DFT results

Zr4SnSb7 (zirconium tin antimonide) (space group Pm) by r2SCAN -> Sn-site V_zz -26.8 ×10²¹ V/m², asymmetry parameter of the electric field gradient at Sn 0.02
Nb4VSn2 intermetallic (space group R-3m) by r2SCAN -> V-site V_zz -4.05 ×10²¹ V/m², asymmetry parameter of the electric field gradient at V 0.00, unsigned quadrupole coupling constant (QCC) of V 5.09 MHz, V NQR frequency ν_NQR (highest line) 1.09 MHz, Sn-site V_zz 2.75 ×10²¹ V/m², asymmetry parameter of the electric field gradient at Sn 0.00
BaCa4Cu2N4 (barium calcium copper nitride) (space group P4/ncc) by r2SCAN -> Ba-site V_zz 26.9 ×10²¹ V/m², asymmetry parameter of the electric field gradient at Ba 0.00, unsigned quadrupole coupling constant (QCC) of Ba 154 MHz, Ba NQR frequency ν_NQR (highest line) 76.9 MHz, Ca-site V_zz -4.74 ×10²¹ V/m², asymmetry parameter of the electric field gradient at Ca 0.35
CaAlAs (calcium aluminum arsenide) (space group Cmcm) by r2SCAN -> Ca-site V_zz -0.62 ×10²¹ V/m², asymmetry parameter of the electric field gradient at Ca 0.05, unsigned quadrupole coupling constant (QCC) of Ca 0.607 MHz, Ca NQR frequency ν_NQR (highest line) 0.130 MHz, Al-site V_zz 3.42 ×10²¹ V/m², asymmetry parameter of the electric field gradient at Al 0.86
Ba4GaSi3 (barium gallium silicide) (space group Pmm2) by r2SCAN -> Ga-site V_zz 3.11 ×10²¹ V/m², asymmetry parameter of the electric field gradient at Ga 0.57, unsigned quadrupole coupling constant (QCC) of Ga 12.9 MHz, Ga NQR frequency ν_NQR (highest line) 6.78 MHz
SrCaZnGa intermetallic (space group Amm2) by r2SCAN -> Ga-site V_zz 8.35 ×10²¹ V/m², asymmetry parameter of the electric field gradient at Ga 0.63, unsigned quadrupole coupling constant (QCC) of Ga 34.5 MHz, Ga NQR frequency ν_NQR (highest line) 18.4 MHz
BaSrLuBiO6 (space group Pc) by r2SCAN -> Bi-site V_zz 2.10 ×10²¹ V/m², asymmetry parameter of the electric field gradient at Bi 0.65, unsigned quadrupole coupling constant (QCC) of Bi 21.4 MHz, Bi NQR frequency ν_NQR (highest line) 3.45 MHz
Ti3MnCo4 intermetallic (space group R-3m) by r2SCAN -> Mn-site V_zz 0.27 ×10²¹ V/m², asymmetry parameter of the electric field gradient at Mn 0.00, unsigned quadrupole coupling constant (QCC) of Mn 2.14 MHz, Mn NQR frequency ν_NQR (highest line) 0.641 MHz